Computed values

With DFT-PBEsol, we obtain for Ba2CoPdN in P4/mmm an atomic volume of 22.0 Å³ per atom.
Calculations on H(i) in cubic ZnTe with r2SCAN+rVV10 with HSE06 band edges yield a (-1/+1) defect level above the top of the valence band of 1.02 eV and a (-1/+1) defect level below the bottom of the conduction band of 1.30 eV.
Calculations on Li2CdHfF8 in I-4 with DFT-r2SCAN yield an energy above the ground-state hull of 0.0 meV/atom, an E_coh of 4.89 eV per atom, a density ρ of 5.62 g cm⁻³ and an E_form (SOC) of -3.416 eV per atom.
Calculations on Sr2Zn6Ge3 in P-62m with DFT-r2SCAN yield a Sr-site V_zz of -0.24 ×10²¹ V/m², an asymmetry parameter η of the Sr EFG tensor of 0.00, a magnitude of e²qQ/h at the Sr site of 1.80 MHz, a max. NQR freq. (Sr) of 0.300 MHz, a Ge-site V_zz of -4.61 ×10²¹ V/m² and an asymmetry parameter η of the Ge EFG tensor of 0.03.
Calculations on an ultrathin sheet of TaNbCSe2 (two layers, parallel, Se over Se) with v2-sregTM yield a calculated energy gap of 0.00 eV.
With DFT-r2SCAN, we obtain for Cd5PbS4Se2 in P3m1 an atomic volume of 28.0 Å³ per atom.
With r2SCAN+rVV10, we obtain for C24H32N2O4 in P-1 a 2p-projected electron count per N site in the occupied bands of 3.5 and a mean energy of the filled nitrogen 2p states measured from the valence band edge of -4.11 eV.
Calculations on a sheet of MnPt3O8 with EV93 yield a largest on-site spin moment of 2.908 μ_B.